First-principles data

Ba₂Ge₂Te₅ (Pna2₁), vacancy on the Ge sublattice, 4a site, fractional coordinates 0.06, 0.52, 0.36, growth limit where the defect forms most readily | r2SCAN+rVV10 with HSE06 band edges (remark: further charges may be stable) | formation energy with Fermi level at valence band top (charge +2) 0.49 eV | formation energy with Fermi level at valence band top (charge +1) 1.00 eV | formation energy with Fermi level at valence band top (charge 0) 1.36 eV | formation energy with Fermi level at valence band top (charge -1) 2.38 eV | formation energy with Fermi level at valence band top (charge -2) 3.41 eV
TlRe3Se4Cl2 (P-1), Se vacancy, site 2i at 0.46 0.86 0.9, in the growth that favours it most | r2SCAN+rVV10 with HSE06 band edges | formation energy with Fermi level at valence band top (charge +2) 1.40 eV | formation energy with Fermi level at valence band top (charge +1) 1.31 eV | formation energy with Fermi level at valence band top (charge 0) 1.73 eV
α-AlF3 (R-3c), interstitial H, in the growth that favours it most | r2SCAN with HSE06 band edges | formation energy with Fermi level at valence band top (charge +1) -3.18 eV | formation energy with Fermi level at valence band top (charge 0) 3.45 eV | formation energy with Fermi level at valence band top (charge -1) 11.48 eV
NaPr(SeO₄)₂ (P1̄), vacancy on the Pr sublattice, chemical potentials set by the host's decomposition products | r2SCAN with HSE06 band edges | formation energy with Fermi level at valence band top (charge +3) 3.72 eV | formation energy with Fermi level at valence band top (charge 0) 5.38 eV | formation energy with Fermi level at valence band top (charge -1) 7.00 eV | formation energy with Fermi level at valence band top (charge -2) 8.54 eV | formation energy with Fermi level at valence band top (charge -3) 11.44 eV
Y(CN₂)F (P2₁/m), substitutional S on the N site, 2e (0.56, 0.25, 0.78), μ_i from equilibrium with the host's decomposition phases | r2SCAN with HSE06 band edges | formation energy with Fermi level at valence band top (charge +1) 1.23 eV | formation energy with Fermi level at valence band top (charge 0) 4.02 eV | formation energy with Fermi level at valence band top (charge -1) 7.03 eV
Y₅ScN₆ (C2/m), vacancy on the Y sublattice, 4g position, fractional coordinates 0, 0.34, 0, growth environment where the defect forms most readily | r2SCAN with HSE06 band edges | formation energy with Fermi level at valence band top (charge +3) 4.40 eV | formation energy with Fermi level at valence band top (charge -2) 7.08 eV | formation energy with Fermi level at valence band top (charge -3) 7.11 eV
Sr₂(NO₃)(OH)₃ (P6̄2m), vacancy on the Sr sublattice, chemical potentials set by the host's decomposition products | r2SCAN with HSE06 band edges | formation energy with Fermi level at valence band top (charge +1) 2.67 eV | formation energy with Fermi level at valence band top (charge -1) 5.79 eV | formation energy with Fermi level at valence band top (charge -2) 8.18 eV
2H-tungsten diselenide (P6₃/mmc), substitutional Fe on the W site, in the growth environment that most promotes this defect | r2SCAN+rVV10 with HSE06 band edges | formation energy with Fermi level at valence band top (charge -4) 7.36 eV
Ag₂InAlO₄ (P3̄m1), Ag-on-In antisite, chemical potentials set by the host's decomposition products | r2SCAN with HSE06 band edges | formation energy with Fermi level at valence band top (charge -1) 2.51 eV | formation energy with Fermi level at valence band top (charge -2) 4.92 eV
PrHo₃S₆ (P2₁/m), substitutional Zr on the Pr site, in the growth environment that most promotes this defect | r2SCAN with HSE06 band edges (remark: further charges may be stable) | formation energy with Fermi level at valence band top (charge +2) -0.01 eV | formation energy with Fermi level at valence band top (charge +1) -0.47 eV | formation energy with Fermi level at valence band top (charge 0) 1.00 eV
Ba₂CaC₆O₆N₆ (R3̄), H interstitial, in the growth environment that most promotes this defect | r2SCAN with HSE06 band edges | formation energy with Fermi level at valence band top (charge +1) -1.98 eV | formation energy with Fermi level at valence band top (charge 0) 2.65 eV | formation energy with Fermi level at valence band top (charge -1) 5.57 eV
BaMgTe₂ (Pnma), Ba-on-Mg antisite, in the growth environment that most promotes this defect | r2SCAN+rVV10 with HSE06 band edges | formation energy with Fermi level at valence band top (charge 0) 1.27 eV
W₃Te₂Se₄ (P6̄m2), vacancy on the Se sublattice, 2g position, fractional coordinates 0, 0, 0.25, growth environment where the defect forms most readily | r2SCAN+rVV10 with HSE06 band edges (remark: further charges may be stable) | formation energy with Fermi level at valence band top (charge 0) 2.66 eV | formation energy with Fermi level at valence band top (charge -1) 3.48 eV | formation energy with Fermi level at valence band top (charge -2) 4.53 eV
zinc-blende ZnS (F-43m), C on S's site, in the growth that favours it most | r2SCAN with HSE06 band edges | formation energy with Fermi level at valence band top (charge -2) 7.49 eV
β-tellurium trioxide, substitutional N on the O site, chemical potentials set by the host's decomposition products | r2SCAN with HSE06 band edges | formation energy with Fermi level at valence band top (charge +3) 0.44 eV | formation energy with Fermi level at valence band top (charge +2) 1.51 eV | formation energy with Fermi level at valence band top (charge 0) 4.84 eV | formation energy with Fermi level at valence band top (charge -1) 7.69 eV
Nb₂SiTe₄ (P2₁/c), vacancy on the Te sublattice, 4e (0.38, 0.52, 0.62), under optimal growth conditions for forming this defect | r2SCAN+rVV10 with HSE06 band edges | formation energy with Fermi level at valence band top (charge 0) 2.30 eV | formation energy with Fermi level at valence band top (charge -1) 2.73 eV
BaZnSnS₄ (Fdd2), vacancy on the Ba sublattice, 8a site, fractional coordinates 0, 0, 0.5, growth limit where the defect forms most readily | r2SCAN+rVV10 with HSE06 band edges (remark: further charges may be stable) | formation energy with Fermi level at valence band top (charge +4) 1.28 eV | formation energy with Fermi level at valence band top (charge 0) 2.90 eV | formation energy with Fermi level at valence band top (charge -2) 5.18 eV
Ruddlesden–Popper Nd₂Ti₂O₅S₂, S-on-O antisite, 2a site, fractional coordinates 0, 0, 0, growth limit where the defect forms most readily | r2SCAN with HSE06 band edges (remark: further charges may be stable) | formation energy with Fermi level at valence band top (charge +2) 1.11 eV | formation energy with Fermi level at valence band top (charge 0) 1.35 eV
BeAl2SiN4 (I-42m), Al on Si's site, in the growth that favours it most | r2SCAN with HSE06 band edges (remark: further charges may be stable) | formation energy with Fermi level at valence band top (charge 0) 2.65 eV | formation energy with Fermi level at valence band top (charge -1) 3.55 eV
BaGaF₅ (P2₁2₁2₁), substitutional Sn on the Ga site, in the growth environment that most promotes this defect | r2SCAN with HSE06 band edges | formation energy with Fermi level at valence band top (charge +1) -4.35 eV | formation energy with Fermi level at valence band top (charge 0) 1.56 eV | formation energy with Fermi level at valence band top (charge -1) 7.15 eV
Ba₂HfSe₂S₂ (I4/mmm), vacancy on the Ba sublattice, in the growth environment that most promotes this defect | r2SCAN+rVV10 with HSE06 band edges (remark: further charges may be stable) | formation energy with Fermi level at valence band top (charge +4) -0.13 eV | formation energy with Fermi level at valence band top (charge +3) 0.04 eV | formation energy with Fermi level at valence band top (charge +2) 0.24 eV | formation energy with Fermi level at valence band top (charge 0) 2.49 eV | formation energy with Fermi level at valence band top (charge -2) 3.44 eV
lead hydroxyiodide (Pnma), vacancy on the I sublattice, chemical potentials set by the host's decomposition products | r2SCAN with HSE06 band edges | formation energy with Fermi level at valence band top (charge +1) -1.32 eV | formation energy with Fermi level at valence band top (charge 0) 1.50 eV | formation energy with Fermi level at valence band top (charge -1) 4.66 eV
MgCdTe₂ (I4̄2d), Cd-on-Mg antisite, in the growth environment that most promotes this defect | r2SCAN+rVV10 with HSE06 band edges | formation energy with Fermi level at valence band top (charge +2) 0.65 eV | formation energy with Fermi level at valence band top (charge +1) 0.32 eV | formation energy with Fermi level at valence band top (charge 0) 0.00 eV
alpha-lead dioxide, H interstitial, chemical potentials set by the host's decomposition products | r2SCAN with HSE06 band edges (remark: further charges may be stable; Its formation energy is below zero at every Fermi level, so either the crystal takes up this defect in bulk, or a competing phase that would limit it isn't listed) | formation energy with Fermi level at valence band top (charge +1) -1.86 eV
LaInS3 (Pnma), In on S's site, site 4c at 0.35 0.25 0.51, in the growth that favours it most | r2SCAN with HSE06 band edges (remark: further charges may be stable) | formation energy with Fermi level at valence band top (charge +3) -1.04 eV | formation energy with Fermi level at valence band top (charge +2) 0.06 eV | formation energy with Fermi level at valence band top (charge +1) 1.51 eV | formation energy with Fermi level at valence band top (charge 0) 2.96 eV | formation energy with Fermi level at valence band top (charge -1) 4.50 eV | formation energy with Fermi level at valence band top (charge -3) 8.99 eV
Ba₄Nb₂TeO₁₂ (R3m), vacancy on the O sublattice, 9b position, fractional coordinates 0.17, 0.83, 0.5, optimal growth conditions for forming the defect | r2SCAN with HSE06 band edges (remark: further charges may be stable) | formation energy with Fermi level at valence band top (charge +2) -2.88 eV
CsYCdSe₃ (Cmcm), substitutional Gd on the Cd site, in the growth environment that most promotes this defect | r2SCAN+rVV10 with HSE06 band edges | formation energy with Fermi level at valence band top (charge +1) -0.08 eV | formation energy with Fermi level at valence band top (charge -1) 5.39 eV
Bi₃In₅S₁₂ (C2/m), S self-interstitial, in the growth environment that most promotes this defect | r2SCAN with HSE06 band edges (remark: further charges may be stable) | formation energy with Fermi level at valence band top (charge -2) 5.36 eV
CdInPSe (R3m), substitutional Y on the Cd site, in the growth environment that most promotes this defect | r2SCAN+rVV10 with HSE06 band edges | formation energy with Fermi level at valence band top (charge +1) 0.17 eV | formation energy with Fermi level at valence band top (charge 0) 1.52 eV
Ba₂Sr₃As₄ (P2₁/c), substitutional P on the As site, 4e (0.4, 0.53, 0.68), under optimal growth conditions for forming this defect | r2SCAN+rVV10 with HSE06 band edges (remark: further charges may be stable) | formation energy with Fermi level at valence band top (charge +2) 0.27 eV | formation energy with Fermi level at valence band top (charge 0) 0.05 eV
BaYCuTe₂Se (Cmcm), substitutional Mg on the Cu site, in the growth environment that most promotes this defect | r2SCAN+rVV10 with HSE06 band edges | formation energy with Fermi level at valence band top (charge +1) -0.10 eV | formation energy with Fermi level at valence band top (charge 0) 1.14 eV
monoclinic bismuth titanate, Bi-on-Ti antisite, 2a site, fractional coordinates 0.83, 0.25, 0.49, growth limit where the defect forms most readily | r2SCAN with HSE06 band edges | formation energy with Fermi level at valence band top (charge +1) -0.40 eV | formation energy with Fermi level at valence band top (charge 0) 1.49 eV | formation energy with Fermi level at valence band top (charge -1) 3.12 eV